Simulation summary

Li22PdTe12 (P-4m2) by DFT-r2SCAN => volume of the conventional unit cell 815.5 Å³, number of atoms in the cell 35, volume per atom 23.30 Å³